First-principles data

[DFT (r2SCAN)] Ti3TaRh [C2/m]: Re(ε) at 633 nm = -4.7, imaginary permittivity ε″ at 633 nm = 25
[DFT (r2SCAN)] Ru2WGa [Fm-3m], 99Ru Mössbauer spectrum: δ(Ru) relative to metallic Ru = -0.37 mm/s, nuclear quadrupole coupling constant of ruthenium = 0.00 mm/s
[DFT (PBEsol)] W2IrPt [Pmmm, #47]: intrinsic resistivity at 300 K = 18 uOhm cm
[r²SCAN + SOC] Bi2O2S [Pnnm, #58] (remark: The undoped crystal's own electrons and holes change the coefficient by 10 μV/K or more up to 10¹⁸ per cm³ at 900 K, and the second set's often at heavier doping and lower temperature too. Those values hang on the gap, and on giving electrons and holes the same relaxation time. r2SCAN usually makes a gap too narrow. HSE06 gives these bands a gap of 1.25 eV): thermoelectric power of the undoped crystal parallel to the a axis at 600 K = -534 μV/K, thermoelectric power of the undoped crystal parallel to the a axis at 900 K = -324 μV/K, Seebeck coefficient S_b of the undoped material at 600 K = -776 μV/K, Seebeck coefficient S_b of the undoped material at 900 K = -513 μV/K, Seebeck coefficient S_c of the undoped material at 600 K = -315 μV/K, Seebeck coefficient S_c of the undoped material at 900 K = -240 μV/K
[r²SCAN+rVV10] CeTbAgS4 [Imma]: n-type DOS effective mass = 28 m₀, CB effective density of states at 300 K = 3.6e+21 cm^-3, energy of the next conduction band above the lowest one = 0.00 eV, hole mass = 1.8 m₀, hole DOS effective mass = 5.8 m₀, effective DOS N_v (T = 300 K) = 3.5e+20 cm^-3
[r²SCAN+rVV10 with HSE06 band edges] CdZnSe2 [Pmn21], F on Se's site, site 2a at 0 0.1 0.61, in the growth that favours it most: defect formation energy E^f for a mid-gap Fermi level = 0.71 eV
[r²SCAN+rVV10] 1L-InSe/Pt(100): unrelaxed work of separation W_sep = 1.30 J m-2, interfacial separation d_int = 2.15 Å, contact work function = 5.81 eV, vacuum level (VL) shift due to the added sheet = -1.07 eV
[DFT (r2SCAN)] Y3Pt5 [Cmcm]: abs. cross section per particle volume (small sphere in water, 400–700 nm) = 15 μm²/μm³, abs. cross section per particle volume (small sphere in water, 700–1350 nm) = 4.6 μm²/μm³